CuAu-type NbIr | PBEsol + SOC | phonon energy at which the cumulative resistivity at 77 K reaches 50% of its total: 11 meV
C14 Laves phase MgZn2 | r2SCAN | phonon energy at which the cumulative resistivity at 77 K reaches 50% of its total: 13 meV
tetragonal SrPdSn3 (#107) | PBEsol + SOC | phonon energy at which the cumulative resistivity at 77 K reaches 50% of its total: 8.4 meV
cubic MgTi3N (#221) | r2SCAN | phonon energy at which the cumulative resistivity at 77 K reaches 50% of its total: 21 meV
Y2Au2In (P4/mbm) | r2SCAN | phonon energy at which the cumulative resistivity at 77 K reaches 50% of its total: 7.2 meV
rhombohedral Li8Pb3 (#166) | r2SCAN | phonon energy at which the cumulative resistivity at 77 K reaches 50% of its total: 6.3 meV
Zr2NiSi (P21/m) | r2SCAN | phonon energy at which the cumulative resistivity at 77 K reaches 50% of its total: 16 meV
HoAu3Al7 (R-3c) | r2SCAN | phonon energy at which the cumulative resistivity at 77 K reaches 50% of its total: 11 meV
pyrite-type SiP2 (#205) | r2SCAN | phonon energy at which the cumulative resistivity at 77 K reaches 50% of its total: 22 meV